Calculations on the neutral Ir_Au defect in V6IrAu (Pm-3) (32-atom supercell, referenced to the pure elements) with r²SCAN yield a ΔEf of -2.05 eV.

Calculations on La3RuIn (P21/m) with r²SCAN yield a n(La 5d) per atom summed over filled states of 2.1, an occupied La 5d band centre relative to EF of -1.70 eV, a n(La 4f) per atom summed over filled states of 0.2, an occupied La 4f band centre relative to EF of -1.65 eV, a n(Ru 4d) per atom summed over filled states of 7.3 and an occupied Ru 4d band centre relative to EF of -2.33 eV.